Computed values

Compound  Symmetry  Case  Method  Remark  Result
CaMnInBr5  C2/c  -  r2SCAN+U+rVV10  -  mean Bader charge (Ca) 1.57 e; mean Bader charge (Mn) 1.32 e; mean Bader charge (In) 0.77 e; mean Bader charge (Br) -0.73 e
Cu3VSe4  P-43m  Cu on V's site  hybrid DFT (HSE06)  further charges may be stable  transition level above valence band (0/-1) 0.41 eV; transition level below conduction band (0/-1) 1.33 eV; transition level above valence band (-1/-2) 1.30 eV; transition level below conduction band (-1/-2) 0.43 eV